DFT results

With r2SCAN+rVV10, we obtain for the lanthanum indium sulfide La3In5S12 in Ia-3d a La RMS displacement per axis at 0 K of 0.039 Å, an In RMS displacement per axis at 0 K of 0.041 Å and a S RMS displacement per axis at 0 K of 0.053 Å.